Q: What does r2SCAN+U give for Rb2SrNp2O7 (space group I4/mmm)?
A: The largest on-site spin moment (sphere-integrated) is 1.74 Bohr magnetons, the mean spin-splitting energy over the uppermost 1 eV of the occupied bands is 0.024 eV, the average spin splitting within 1 eV above the conduction band minimum is 0.024 eV and the min E(other magnetic orders) − min E(altermagnetic orders) is 0.0 meV per magnetic atom.

Task: estimate the r2SCAN result for monoclinic Sc4RuSb (space group P21/m, #11).
Answer: largest on-site spin moment (sphere-integrated) 0.29 Bohr magnetons

Q: What does r2SCAN+U+rVV10 give for beta-TiBr3?
A: The largest on-site spin moment (sphere-integrated) is 0.80 Bohr magnetons and the min E(other magnetic orders) − min E(altermagnetic orders) is -0.2 meV per magnetic atom.

Task: estimate the r2SCAN result for monoclinic Zr2Mn3Al (space group C2/m, #12).
Answer: largest on-site spin moment (sphere-integrated) 3.43 Bohr magnetons

Task: estimate the r2SCAN+U result for tetragonal Cu2CoCl4 (space group I-42m, #121).
Answer: largest on-site spin moment (sphere-integrated) 2.54 Bohr magnetons

Task: estimate the r2SCAN+U+rVV10 result for monoclinic MoSBr3 (space group C2/c, #15).
Answer: largest on-site spin moment (sphere-integrated) 1.49 Bohr magnetons and min E(other magnetic orders) − min E(altermagnetic orders) -0.8 meV per magnetic atom

Q: What does r2SCAN give for orthorhombic La2CoAg (space group Amm2, #38)?
A: The largest on-site spin moment (sphere-integrated) is 1.61 Bohr magnetons.

Q: What does r2SCAN give for Sc3MgFe (space group Pmma)?
A: The largest on-site spin moment (sphere-integrated) is 2.12 Bohr magnetons, the mean spin-splitting energy over the uppermost 1 eV of the occupied bands is 0.042 eV, the average spin splitting within 1 eV above the conduction band minimum is 0.040 eV, the maximal spin polarization P of the charge current is 8 % and the min E(other magnetic orders) − min E(altermagnetic orders) is 9.8 meV per magnetic atom.